formula	space group	case	lab value	theory	remark	result
WCrSi2C4	P3m1, No. 156	-	-	PBEsol+SOC	-	D(E) averaged from about 0.2 eV below to about 0.2 eV above EF 0.390 states/eV per atom; maximum site-projected spin moment 1.721 μ_B; largest orbital moment magnitude on any atom 0.018 μ_B
ZrNiGe	P4/nmm, No. 129	-	-	DFT-PBEsol	-	D(E) averaged from about 0.2 eV below to about 0.2 eV above EF 0.516 states/eV per atom
Ca2PdCuP2	P-6m2, No. 187	-	-	optB88-vdW	-	D(E) averaged from about 0.2 eV below to about 0.2 eV above EF 0.223 states/eV per atom
NiAg2CuO4	P2/m, No. 10	under biaxial strain of +0.5% in the (001) plane	-	DFT (r2SCAN)	-	D(E) averaged from about 0.2 eV below to about 0.2 eV above EF 0.286 states/eV per atom; spin polarisation near the Fermi level 6.39 %; maximum site-projected spin moment 0.861 μ_B; strain-induced change in total energy 0.379 meV per atom; average in-plane stress (σxx + σyy)/2 (tensile > 0) 1.345 GPa
Hf2V3Pt	R-3m, No. 166	-0.75% strain applied along the [0001] axis	-	r²SCAN+D3(BJ)	-	D(E) averaged from about 0.2 eV below to about 0.2 eV above EF 0.775 states/eV per atom; strain-induced change in total energy 0.742 meV per atom; uniaxial stress (+ tensile, − compressive) -1.866 GPa
ZrMnSb	P4/nmm, No. 129	-	-	DFT-PBEsol	-	D(E) averaged from about 0.2 eV below to about 0.2 eV above EF 0.714 states/eV per atom
In	R-3m, No. 166	-	-	HISS+SOC	-	D(E) averaged from about 0.2 eV below to about 0.2 eV above EF 0.406 states/eV per atom; Fermi velocity averaged over the Fermi surface 13.01 10⁵ m/s
Au2Cu3	I4/mmm, No. 139	at 6 GPa	-	LAK	-	D(E) averaged from about 0.2 eV below to about 0.2 eV above EF 0.265 states/eV per atom
VSi2	Fddd	on the lattice of TiSi2	-	HISS	-	D(E) averaged from about 0.2 eV below to about 0.2 eV above EF 0.234 states/eV per atom
Zn2GaAl	C2/m	+2.4% biaxial strain in the (001) plane	-	DFT-PBEsol	doubtful: the k-mesh, or the interpolation on it, may be too coarse	D(E) averaged from about 0.2 eV below to about 0.2 eV above EF 0.314 states/eV per atom; Fermi velocity averaged over the Fermi surface 13.18 10⁵ m/s
Ta3W5	Pmm2, No. 25	-	-	N12	-	D(E) averaged from about 0.2 eV below to about 0.2 eV above EF 0.799 states/eV per atom
Mg2PtPd3	Cmmm	+2.25% biaxial strain in the (001) plane, other dimensions held	-	HSE12s	-	D(E) averaged from about 0.2 eV below to about 0.2 eV above EF 0.274 states/eV per atom; strain-induced change in total energy 12.28 meV per atom; average in-plane stress (σxx + σyy)/2 (tensile > 0) 5.376 GPa
L12 CrPt3	Pm-3m, No. 221	under biaxial strain of +0.75% in the (110) plane	unstrained CrPt3 (Pm-3m): ordered moment 2.22 μB (for Cr, 300 K, ordered alloy)	DFT-PBEsol	-	D(E) averaged from about 0.2 eV below to about 0.2 eV above EF 1.199 states/eV per atom; Fermi velocity averaged over the Fermi surface 2.948 10⁵ m/s; spin polarisation near the Fermi level 58.24 %; maximum site-projected spin moment 2.698 μ_B; strain-induced change in total energy 2.363 meV per atom; average in-plane stress (σxx + σyy)/2 (tensile > 0) 3.448 GPa
Zr2BiSb	R3m	-1.5% uniaxial strain along [0001]	-	DFT (r2SCAN)	-	D(E) averaged from about 0.2 eV below to about 0.2 eV above EF 0.284 states/eV per atom; Fermi velocity averaged over the Fermi surface 2.930 10⁵ m/s; strain-induced change in total energy 1.319 meV per atom; uniaxial stress (+ tensile, − compressive) -1.104 GPa
Ca3Mg	Pm-3m, No. 221	-	-	vdW-DF3-opt1	-	D(E) averaged from about 0.2 eV below to about 0.2 eV above EF 1.255 states/eV per atom; Fermi velocity averaged over the Fermi surface 2.902 10⁵ m/s
LiNiGa6	P4/mmm	-	-	optPBE-vdW	-	D(E) averaged from about 0.2 eV below to about 0.2 eV above EF 0.338 states/eV per atom